First-principles data

Task: estimate the PBEsol result for cubic AlCu₂Ni in F-43m.
Answer: cell volume 185.3 Å³ and number of atoms in the cell 16

Q: What does optB88-vdW give for orthorhombic RhSBr in Pmmn?
A: The cell volume is 134.8 Å³ and the number of atoms in the cell is 6.

Task: estimate the r²SCAN result for orthorhombic ordered Sc₀.₅Al₀.₅N in Pmc2₁.
Answer: cell volume (8 atoms) 97.04 Å³

Q: What does r²SCAN+rVV10 give for rhombohedral Ga₂SeS in R3m?
A: The cell volume (hexagonal axes) is 276.2 Å³ and the number of formula units Z is 3.

Q: What does PET-OMat (a learned potential that was trained on PBE), at its own relaxed structure and not DFT's give for AlB2-type manganese diboride?
A: The cell volume (Z = 1) is 22.62 Å³.

Task: estimate the B3LYP result for B1 yttrium nitride.
Answer: cell volume (8 atoms) 119.4 Å³

Q: What does PBE+D3 give for NaCl-type strontium sulfide?
A: The cell volume is 221.1 Å³, the number of formula units Z is 4 and the volume per atom is 27.63 Å³.

Q: What does SevenNet-0 (machine-learned potential) give for tetragonal CoZn₃N in P4/mmm?
A: The cell volume (Z = 1) is 61.72 Å³.

Task: estimate the r²SCAN result for tetragonal Pb₁₃Pd₄Ca₃ in P4₂/mmc.
Answer: cell volume (Z = 2) 1080 Å³

Q: What does HSE06 give for inverse perovskite SnCa₃O?
A: The cell volume (Z = 1) is 112.5 Å³.

Task: estimate the LDA result for VW in Pm-3m.
Answer: cell volume 27.66 Å³, number of atoms in the cell 2 and volume per atom 13.83 Å³

Q: What does N12 give for monoclinic AgCu₂Fr₃Sb₂ in C2/m?
A: The cell volume is 584.1 Å³ and the number of atoms in the cell is 16.

Q: What does r²SCAN+rVV10 give for cubic Cu₆Ge₄Si₆P₁₂S in I-43m?
A: The cell volume (58 atoms) is 1019 Å³.

Q: What does PBE give for RuTa2NbO8 in Cmmm?
A: The cell volume is 280.6 Å³ and the number of formula units Z is 2.

Q: What does r²SCAN give for PbCd4HfO8 in P2/m?
A: The cell volume is 184.0 Å³, the number of formula units Z is 1 and the volume per atom is 13.14 Å³.

Task: estimate the r²SCAN result for cubic AuW in Pm-3m.
Answer: cell volume 33.19 Å³ and number of atoms in the cell 2